compound; functional; hole barrier from the film into the substrate [eV]; electron barrier from the substrate into the film [eV]
film of Ge(111) on Li₂ZrF₆(101̄0); r2SCAN+rVV10 with HSE06 band edges; 5.93; -2.39
film of ZnO(101̄0) on GaS(0001); r2SCAN+rVV10 with HSE06 band edges; -0.70; -0.46